DFT results

MACE-MPA-0 (machine-learned potential) run on LiAgO (Cmmm, orthorhombic) finished: volume of the unit cell (Z = 4) = 152.8 Å³, volume per atom = 12.73 Å³